According to DFT (r2SCAN), tetragonal Rb₂SrRu₂O₇ (I4/mmm, #139) has a calculated band gap of 0.51 eV.

At the SCAN+rVV10 level, rhombohedral In₃Al₂NP₄ (R3m, #160) shows a calculated band gap of 0.00 eV.

At the r2SCAN+U level, monoclinic Na₂FeRhO₆ (P2₁/c, #14) shows a calculated band gap of 0.00 eV.

At the GW (G0W0@r2SCAN) level, monoclinic ordered CdGeAs₁.₅P₀.₅ (C2, #5) shows a calculated band gap of 0.67 eV.

At the MGGAC level, InSbO4 (I-4) shows a calculated band gap of 3.33 eV.

According to DFT (r2SCAN), tetragonal LaNiIrGe₂ (I-4m2, #119) has a calculated band gap of 0.00 eV.

At the hybrid DFT (HSE06) level, monoclinic Ca₂Tc₃O₈ (C2/m, #12) shows a calculated band gap of 3.11 eV.

At the hybrid DFT (HSE06) level, tetragonal KCo₂S₂ (I4/mmm, #139) shows a calculated band gap of 0.00 eV.

According to PBEsol+DMFT, tetragonal FeGaAl (I4mm, #107) has a calculated band gap of 0.00 eV.

According to r2SCAN+U+rVV10, K2TiCl4F (P4/mmm) has a calculated band gap of 1.92 eV.

According to DFT (r2SCAN), tetragonal IrIn₆ (P4/mmm, #123) (under biaxial strain of -1% in the (001) plane) has a calculated band gap of 0.00 eV.

At the HSE03+SOC level, Ta2Mn (I4/mmm) shows a calculated band gap of 0.00 eV.

At the rev-vdW-DF2 level, the (010) surface of Sr2Bi2O2Se3 (C2/m) (8.1 Å film) shows a calculated band gap of 1.48 eV.

At the hybrid DFT (HSE06) level, hexagonal Ba₃Sr₃As₄P₂ (P-62m, #189) shows a calculated band gap of 0.95 eV.

At the hybrid DFT (HSE06) level, tetragonal Ti₃Pt₄Bi₄ (I-42m, #121) ((100)-plane biaxial strain: +2%, cell clamped out of plane) shows a calculated band gap of 0.72 eV.

At the rSCAN level, rhombohedral ordered LiCd₀.₅Zn₀.₅Sb (R3m, #160) shows a calculated band gap of 0.76 eV.

At the evGW0@PBEsol level, cubic NbIrSi (F-43m, #216) (keeping the NbIrGe lattice) shows a calculated band gap of 0.90 eV.

According to DFT (r2SCAN), tetragonal HfPtAgCu (I-4m2, #119) has a calculated band gap of 0.00 eV.

According to r2SCAN+U, monoclinic CaW(PO₄)₂ (C2/m, #12) has a calculated band gap of 2.07 eV.

At the DFT (r2SCAN) level, TaRh6Sb (P4/mmm) shows a calculated band gap of 0.00 eV.

At the HSE06+D3(BJ) level, monoclinic C₄H₉NO₄Se (Pc, #7) (remark: doubtful: the cell isn't fully relaxed) shows a calculated band gap of 5.21 eV.

At the HISS level, In3Te4 (R-3m) (-0.5% biaxial strain in the (0001) plane) shows a calculated band gap of 0.00 eV.

According to hybrid DFT (HSE06), tetragonal TlAgCoCl₄ (I-4, #82) has a calculated band gap of 3.73 eV.

According to hybrid DFT (HSE06), tetragonal KSrAg₂Te₄ (I4mm, #107) has a calculated band gap of 0.00 eV.

At the hybrid DFT (HSE06) level, orthorhombic Hf₂MnVPt₄ (Cmmm, #65) shows a calculated band gap of 0.00 eV.

According to DFT-PBEsol, monoclinic Na₂AcYTe₂S₂ (P2/m, #10) has a calculated band gap of 1.46 eV.

According to hybrid DFT (HSE06), monoclinic InGaTe₃ (Cc, #9) has a calculated band gap of 1.37 eV.

At the DFT (r2SCAN) level, Sr2VWO6 (Fm-3m) (remark: not the ground state) shows a calculated band gap of 0.00 eV.

According to HSE12s+SOC, the orthorhombic Ca₂Pd₂Ag (100) surface (Immm, #71) (d_slab = 4.5 Å) has a calculated band gap of 0.00 eV.

At the r2SCAN+D3(BJ) level, monoclinic C₁₂Br₈N₄S₂ (C2/m, #12) shows a calculated band gap of 0.00 eV.

At the hybrid DFT (HSE06) level, tetragonal CaMnRuAs₂ (I-4m2, #119) shows a calculated band gap of 0.00 eV.

At the TPSSh level, h-magnesium oxide (P6₃/mmc, #194) (under biaxial strain of +1.5% in the (11-20) plane) shows a calculated band gap of 4.24 eV. In experiments on unstrained MgO (Fm-3m), the band gap is 7.7 eV (direct, optical).